Simulation summary

At the r2SCAN level, CsCr5Se8 [C2/m] shows a calculated minimum direct band gap of 0.87 eV.